Simulation summary

| Compound | Space group | Theory | Result |
|---|---|---|---|
| As1 Cu1 Ge1 Se1 | Pca21, No. 29 | DFT (r2SCAN) | unit-cell volume 347.8 Å³; number of formula units Z 4 |
| MgGeN2 | P3m1 | DFT (PBEsol) | unit cell volume (Z = 1) 47.92 Å³ |
| Ca3 Mg1 N4 Rh4 | I-42m, No. 121 | DFT (PBEsol) | unit cell volume 357.7 Å³; number of atoms in the cell 24 |
| CuPd | R-3m | DFT (PBEsol) | unit cell volume (hexagonal axes) 78.00 Å³; number of formula units Z 3; volume per atom 13.00 Å³ |
| Ag1 Co1 La2 | P21/m, No. 11 | DFT (PBEsol) | cell volume V 193.1 Å³; number of atoms in the cell 8 |
| double perovskite Ba2ScNbO6 | Fm-3m | HSE06+D3 | unit cell volume (Z = 4) 540.0 Å³ |
| Sc3PbC | Pm-3m | RPBE | unit-cell volume 97.94 Å³; number of formula units Z 1 |
| diamond-cubic Ge | Fd-3m | DFT (PBE) | unit cell volume (8 atoms) 191.0 Å³; volume per atom 23.87 Å³ |
| Mn1 V1 | Pm-3m, No. 221 | TPSS | cell volume V 23.16 Å³; number of atoms in the cell 2 |
| ordered Sr0.5Ca0.5CuSe2 | P4/mmm, No. 123 | DFT (PBE) | conventional cell volume (8 atoms) 195.6 Å³; volume per atom 24.45 Å³ |
| SrCu4As2 | R-3m | DFT (PBE) | unit cell volume (hexagonal axes) 362.9 Å³; number of atoms in the cell 21; volume per atom 17.28 Å³ |
| Nb2AuC | R-3m | r2SCAN-L | volume of the conventional unit cell (hexagonal axes, Z = 3) 182.0 Å³ |
| Al7 La3 Pt4 | C2/m, No. 12 | r2SCAN+rVV10 | unit-cell volume (28 atoms) 545.4 Å³; volume per atom 19.48 Å³ |
| cubic CsPbCl3 | Pm-3m | DFT (PBE) | unit cell volume (5 atoms) 188.0 Å³; volume per atom 37.60 Å³ |
| Ba1 Ga4 La3 | P21/m, No. 11 | r2SCAN+rVV10 | unit cell volume (Z = 2) 463.8 Å³ |
| Au6 Pd6 Y1 | Immm, No. 71 | DFT (r2SCAN) | unit-cell volume 457.9 Å³; number of formula units Z 2 |